Computed values

tetragonal In₂PN (space group P-4m2, no. 115) / PET-OMAD-S (machine-learned potential) / unit-cell volume (Z = 1): 80.13 Å³ / volume per atom: 20.03 Å³